Formula, Space group, Theory, Remark, Total (electronic + ionic) dielectric constant
Ba2Cu(OH)6, P21/c, r2SCAN and HSE06, -, 10.8
YLa3S6, R-3, r2SCAN and r2SCAN+rVV10, -, 13.0
Ba2OI2, Ibam, r2SCAN and r2SCAN+rVV10, -, 8.8
CaSrBaAs2, Cmc2_1, PBEsol, doubtful, 18.4